Computed values

Task: estimate the r²SCAN result for TiCoSi (P-62m, No. 189).
Answer: Néel temperature 285 K, magnetic transition temperature (MFA) 408 K, paramagnetic Curie–Weiss temperature 73 K, total magnon bandwidth W_mag 396 meV, maximum magnon velocity v_max 81 km s⁻¹ and magnon velocity (minimum) 44 km s⁻¹

Q: What does r2SCAN+U give for Ca₂CrNb₂O₈ (P-1, No. 2)?
A: The Néel temperature is 7.1 K, the magnetic transition temperature (MFA) is 65 K, the paramagnetic Curie–Weiss temperature is -69 K, the total magnon bandwidth W_mag is 5.7 meV and the maximum magnon velocity v_max is 2.2 km s⁻¹.

Task: estimate the r²SCAN result for Ba₂CaCu₂ZnO₆ (P4/mmm, No. 123).
Answer: Néel temperature 210 K, magnetic transition temperature (MFA) 379 K, paramagnetic Curie–Weiss temperature -323 K, total magnon bandwidth W_mag 545 meV, maximum magnon velocity v_max 150 km s⁻¹ and magnon velocity (minimum) 5.2 km s⁻¹

Task: estimate the r²SCAN result for V₃IrPt₂ (P4/mmm, No. 123) (remark: The state that began with all its spins parallel has lost its moments, and lies 20 meV per spin above this order in r2SCAN, which is far less than parallel spins do in the model. So its spins don't follow the model, and none of these values can be relied on).
Answer: Néel temperature 181 K, magnetic transition temperature (MFA) 347 K, total magnon bandwidth W_mag 209 meV and maximum magnon velocity v_max 50 km s⁻¹

Task: estimate the r²SCAN result for Ag₂V₂O₇ (Fdd2, No. 43).
Answer: Néel temperature 90 K, magnetic transition temperature (MFA) 121 K, paramagnetic Curie–Weiss temperature -83 K, maximum magnon velocity v_max 34 km s⁻¹ and magnon velocity (minimum) 23 km s⁻¹

Q: What does r²SCAN give for VH2 (I4/mmm) (remark: The state that began with all its spins parallel has lost its moments, and lies 139 meV per spin above this order in r2SCAN, which is far more than parallel spins do in the model. So its spins don't follow the model, and none of these values can be relied on)?
A: The Néel temperature is 937 K, the magnetic transition temperature (MFA) is 1110 K and the total magnon bandwidth W_mag is 501 meV.

Q: What does r²SCAN give for TaCo₂Cu (I4/mmm, No. 139)?
A: The Néel temperature is 721 K, the magnetic transition temperature (MFA) is 842 K, the paramagnetic Curie–Weiss temperature is -437 K, the total magnon bandwidth W_mag is 575 meV and the maximum magnon velocity v_max is 150 km s⁻¹.

Task: estimate the r2SCAN+rVV10 result for RbGdSe₄ (P4/nbm, No. 125).
Answer: Néel temperature 2.1 K, magnetic transition temperature (MFA) 8.4 K, paramagnetic Curie–Weiss temperature -16 K, total magnon bandwidth W_mag 0.57 meV and maximum magnon velocity v_max 0.23 km s⁻¹

Task: estimate the r²SCAN result for Ti₂IrAu (P4/mmm, No. 123).
Answer: Néel temperature 190 K, magnetic transition temperature (MFA) 312 K, paramagnetic Curie–Weiss temperature 202 K, total magnon bandwidth W_mag 527 meV and maximum magnon velocity v_max 23 km s⁻¹

Task: estimate the r²SCAN result for AgMg(SO4)2 (P21/c).
Answer: Néel temperature 31 K, magnetic transition temperature (MFA) 74 K, paramagnetic Curie–Weiss temperature -74 K, total magnon bandwidth W_mag 38 meV and maximum magnon velocity v_max 25 km s⁻¹

Task: estimate the r2SCAN+U result for Fr₄Mn₃F₁₀ (I4/mmm, No. 139).
Answer: Néel temperature 37 K, magnetic transition temperature (MFA) 64 K, paramagnetic Curie–Weiss temperature -69 K, total magnon bandwidth W_mag 6.6 meV and maximum magnon velocity v_max 2.8 km s⁻¹

Q: What does r²SCAN give for Sr₂Mn₂OSe₂F₂ (I4/mmm, No. 139)?
A: The Néel temperature is 131 K, the magnetic transition temperature (MFA) is 475 K, the paramagnetic Curie–Weiss temperature is -862 K, the total magnon bandwidth W_mag is 48 meV and the maximum magnon velocity v_max is 13 km s⁻¹.

Measurements on SrCrO3 (P4/mmm) find a Néel temperature of 40 K (tetragonal perovskite, approximate; minority tetragonal phase).
Task: estimate the r²SCAN result for tetragonal strontium chromite.
Answer: Néel temperature 233 K, magnetic transition temperature (MFA) 366 K, total magnon bandwidth W_mag 150 meV and maximum magnon velocity v_max 34 km s⁻¹

As measured, NaVF3 (Pnma) has a Curie-Weiss temperature of -52.5 K (distorted perovskite, magnetic susceptibility).
Task: estimate the r2SCAN+U result for orthorhombic perovskite NaVF₃.
Answer: Néel temperature 11 K, magnetic transition temperature (MFA) 16 K, paramagnetic Curie–Weiss temperature -14 K, total magnon bandwidth W_mag 2.8 meV, maximum magnon velocity v_max 1.2 km s⁻¹ and magnon velocity (minimum) 0.54 km s⁻¹

Q: What does r2SCAN+rVV10 give for CsGdS₄ (P4/nbm, No. 125)?
A: The Néel temperature is 3.9 K, the magnetic transition temperature (MFA) is 12 K, the paramagnetic Curie–Weiss temperature is -18 K, the total magnon bandwidth W_mag is 0.85 meV and the maximum magnon velocity v_max is 0.37 km s⁻¹.

Q: What does r2SCAN+U give for GeVO₄ (Cmmm, No. 65)?
A: The Néel temperature is 13 K, the magnetic transition temperature (MFA) is 56 K, the paramagnetic Curie–Weiss temperature is -62 K, the total magnon bandwidth W_mag is 25 meV, the maximum magnon velocity v_max is 11 km s⁻¹ and the magnon velocity (minimum) is 2.5 km s⁻¹.